DFT results

With HSE, we obtain for triclinic ordered CuZn0.5Cd0.5GaS3 in P1 ((001) plane strained biaxially by -1.2%) a theoretical electronic band gap of 1.7 eV.
Calculations on tetragonal Zn2Ag3NaSi2Se8 in P-4 with HSE yield a theoretical electronic band gap of 2.3 eV.